Compound & Symmetry & lab value & Theory & Result \\
\hline
MoSi2-type Pd$_2$Hf & - & - & PBEsol & lowest Γ-point phonon frequency excluding acoustic modes (imaginary reported as negative) 136.3 1/cm; mean linear expansion coefficient α at 300 K 9.925 ×10⁻⁶ K⁻¹; α$_{⊥c}$(300 K) 9.210 ×10⁻⁶ K⁻¹; linear expansion coefficient α$_{∥c}$ at 300 K 11.36 ×10⁻⁶ K⁻¹; thermodynamic Grüneisen parameter γ$_{th}$ at 300 K 2.166; C$_p$ at 300 K 75.15 J/(mol K) \\
distrontium silicide (Sr$_2$Si) & Pnma, orthorhombic & - & PBEsol & lowest Γ-point phonon frequency excluding acoustic modes (imaginary reported as negative) 61.76 1/cm; mean linear expansion coefficient α at 300 K 16.50 ×10⁻⁶ K⁻¹; thermodynamic Grüneisen parameter γ$_{th}$ at 300 K 1.195; C$_p$ at 300 K 73.44 J/(mol K); entropy at 298.15 K 121.92 J/(mol K) \\
rocksalt thorium monocarbide (ThC) & Fm-3m, cubic & heat capacity 45.1 J/(mol K) (NaCl type) & PBEsol, quasi-harmonic to first order, at constant pressure, with the electrons' part, if any & molar heat capacity C$_p$ at 300 K using the PBEsol functional 46.4 J/(mol K) \\
AuCu3-type Pd$_3$Y & - & - & PET-OMAD-S (machine-learned potential) & lowest Γ-point phonon frequency excluding acoustic modes (imaginary reported as negative) 126.5 1/cm; mean linear expansion coefficient α at 300 K 12.94 ×10⁻⁶ K⁻¹; thermodynamic Grüneisen parameter γ$_{th}$ at 300 K 2.212; C$_p$ at 300 K 98.80 J/(mol K); entropy at 298.15 K 152.68 J/(mol K) \\